We ran DFT (r2SCAN) on K2Eu(CO3)2 (R-3m) and found that its ΔE_hull is 10 meV atom⁻¹, its energy of cohesion is 5.41 eV per atom and its mass per unit volume is 3.57 g/cm3.
We ran DFT (r2SCAN) on Cs4AmO4 (C2/m) and found that its ΔE_hull is 0.0 meV atom⁻¹, its energy of cohesion is 3.68 eV per atom, its mass per unit volume is 6.19 g/cm3 and its formation energy per atom including spin-orbit coupling is -1.903 eV per atom.
We ran r2SCAN+rVV10 on Rb2KGaSb2 (Ibam) and found that its ΔE_hull is 10 meV atom⁻¹, its energy of cohesion is 2.40 eV per atom, its mass per unit volume is 3.77 g/cm3 and its formation energy per atom including spin-orbit coupling is -0.537 eV per atom.
When NiV2Te2O10 (P-1) is calculated with r2SCAN+U, the ΔE_hull is 0.0 meV atom⁻¹, the mass per unit volume is 5.35 g/cm3 and the formation energy per atom including spin-orbit coupling is -1.729 eV per atom.
We ran r2SCAN+U+rVV10 on Na2PbMnBr6 (R3) and found that its ΔE_hull is 39 meV atom⁻¹, its mass per unit volume is 4.41 g/cm3 and its formation energy per atom including spin-orbit coupling is -1.344 eV per atom.
When CsDy(SO4)2 (P-3) is calculated with DFT (r2SCAN) (remark: 4f levels left out), the ΔE_hull is 0.0 meV atom⁻¹ and the mass per unit volume is 3.78 g/cm3.
When Cu2Mn(AsO4)2 (P-1) is calculated with r2SCAN+U, the ΔE_hull is 32 meV atom⁻¹ and the mass per unit volume is 4.87 g/cm3.
When FrAtCl2 (R-3m) is calculated with r2SCAN+rVV10, the ΔE_hull is 0.0 meV atom⁻¹, the mass per unit volume is 5.72 g/cm3 and the formation energy per atom including spin-orbit coupling is -1.408 eV per atom.
We ran DFT (r2SCAN) on NiPdPt6 (P4/mmm) and found that its ΔE_hull is 0.0 meV atom⁻¹, its energy of cohesion is 5.42 eV per atom, its mass per unit volume is 18.8 g/cm3 and its formation energy per atom including spin-orbit coupling is -0.061 eV per atom.
We ran DFT (r2SCAN) on TbHSe (P-6m2) (remark: 4f levels left out) and found that its ΔE_hull is 0.0 meV atom⁻¹ and its mass per unit volume is 7.89 g/cm3.
We ran r2SCAN+U on K3CuNi2F9 (C2/m) and found that its ΔE_hull is 7 meV atom⁻¹ and its mass per unit volume is 4.00 g/cm3.
When Ra2Mn2OSe2F2 (I4/mmm) is calculated with DFT (r2SCAN), the ΔE_hull is 1 meV atom⁻¹, the energy of cohesion is 4.62 eV per atom, the mass per unit volume is 6.81 g/cm3 and the formation energy per atom including spin-orbit coupling is -2.501 eV per atom.
When magnesium telluride (I4/m) is calculated with r2SCAN+rVV10, the ΔE_hull is 111 meV atom⁻¹, the energy of cohesion is 3.08 eV per atom, the mass per unit volume is 3.23 g/cm3 and the formation energy per atom including spin-orbit coupling is -0.909 eV per atom. Experimentally, MgTe (phase not stated) has a cohesive energy of 571 kJ/mol (heats of formation). Experimentally, MgTe (wurtzite, P63mc) has a density of 3.85 g/cm³ and a formation enthalpy of -209.3 kJ/mol (298 K).
When GaGeO3 (P-31m) is calculated with DFT (r2SCAN), the ΔE_hull is 44 meV atom⁻¹, the energy of cohesion is 4.87 eV per atom and the mass per unit volume is 5.08 g/cm3.
When InPuSnBr6 (P-31c) is calculated with r2SCAN+rVV10, the ΔE_hull is 53 meV atom⁻¹, the energy of cohesion is 3.33 eV per atom, the mass per unit volume is 4.79 g/cm3 and the formation energy per atom including spin-orbit coupling is -1.239 eV per atom.
We ran r2SCAN+rVV10 on Cs3In2Cl9 (R-3c) and found that its ΔE_hull is 0.0 meV atom⁻¹, its energy of cohesion is 3.33 eV per atom and its mass per unit volume is 3.79 g/cm3.
When Li6NBr3 (Fm-3m) is calculated with DFT (r2SCAN), the ΔE_hull is 60 meV atom⁻¹, the energy of cohesion is 3.01 eV per atom and the mass per unit volume is 2.73 g/cm3.
When Cr(OH)3 (R-3) is calculated with r2SCAN+U, the ΔE_hull is 0.0 meV atom⁻¹ and the mass per unit volume is 3.30 g/cm3. In the lab, Cr(OH)3 (amorphous) shows a density of 2.9 g/cm³.
When MgV2Rh3Sb3 (Cc) is calculated with DFT (r2SCAN), the ΔE_hull is 0.0 meV atom⁻¹, the energy of cohesion is 4.45 eV per atom, the mass per unit volume is 7.93 g/cm3 and the formation energy per atom including spin-orbit coupling is -0.556 eV per atom.
We ran r2SCAN+rVV10 on Rb8AuI4Cl3 (R-3m) and found that its ΔE_hull is 30 meV atom⁻¹, its energy of cohesion is 2.98 eV per atom, its mass per unit volume is 3.69 g/cm3 and its formation energy per atom including spin-orbit coupling is -1.698 eV per atom.
We ran r2SCAN+U+rVV10 on NaTl3MnCl6 (R-3c) and found that its ΔE_hull is 6 meV atom⁻¹, its mass per unit volume is 5.10 g/cm3 and its formation energy per atom including spin-orbit coupling is -1.418 eV per atom.
We ran r2SCAN+rVV10 on BaCaCdP2 (Cmc21) and found that its ΔE_hull is 0.0 meV atom⁻¹, its energy of cohesion is 3.71 eV per atom and its mass per unit volume is 4.45 g/cm3.
We ran r2SCAN+rVV10 on C7H8ClNO (P21/c) and found that its ΔE_hull is 220 meV atom⁻¹, its energy of cohesion is 4.76 eV per atom and its mass per unit volume is 1.47 g/cm3.
We ran r2SCAN+rVV10 on Cu2ZrSe3 (P21/m) and found that its ΔE_hull is 45 meV atom⁻¹, its energy of cohesion is 4.56 eV per atom and its mass per unit volume is 5.82 g/cm3.